ZrNbTe₄ (C2/m)
functional: r2SCAN+rVV10
density: 6.68 g/cm³
energy above competing phases: 47 meV/atom
cohesive energy: 4.55 eV/atom
states at Fermi level: 0.54 per eV per atom

amorphous Hf46Al29Ta25 oxide
functional: r2SCAN+rVV10
remark: a learned potential made the glass
density: 7.66 g/cm³